Crystal & Symmetry & Case & Method & Remark & Result \\
\hline
RbSeO2F & P21/m & - & HSE & doubtful & hole mass (harmonic mean over directions) 3.711 m_e \\
orthorhombic SrCuZnAs$_2$ & F222, orthorhombic & F222 order & PET-OMAD-S (machine-learned potential) & - & bulk modulus 62 GPa \\
monoclinic PuBr$_2$Cl$_4$ & C2/m, monoclinic & - & r2SCAN+rVV10 & - & electron mass (along b) 5.4 m_e; electron mass (at 15° from the normal to the ab plane) 11 m_e; electron mass (at 15° from a) 37 m_e \\
hexagonal La$_4$P$_3$Te & P6$_3$/mmc, hexagonal & - & r2SCAN+rVV10 & - & shear modulus 41.6 GPa; Young's modulus 105 GPa; Poisson ratio 0.26; density 5.52 g/cm³; hydrostatic bulk modulus 73.1 GPa; universal anisotropy index 0.25 \\
orthorhombic LaPtZn$_2$ & Cmcm, orthorhombic & - & r²SCAN & - & mean Bader charge (La) 1.48 e; mean Bader charge (Pt) -1.42 e; mean Bader charge (Zn) -0.03 e \\
AgLaOS(001) (P4/nmm)/Ga$_2$AsP(100) (P$\bar{4}$m2) [zincblende (110)] & - & - & r2SCAN+rVV10 & - & shortest distance across 2.34 Å; interface dipole -0.93 eV \\
orthorhombic CsRbO$_2$ & C222$_1$, orthorhombic & - & HSE & doubtful: it includes the strain energy of another functional's geometry & energy of mixing from CsO and RbO in the Cmce structure 5.984 meV/atom \\
Ba2La4S7O & R3m & - & GGA-PBEsol & - & hole mass (harmonic mean over directions) 1.429 m_e; highest zone-centre vibration of the computed cell 307.4 cm⁻¹; energy of mixing from BaLa2O4 and BaLa2S4 in the Fd-3m structure 21.95 meV/atom \\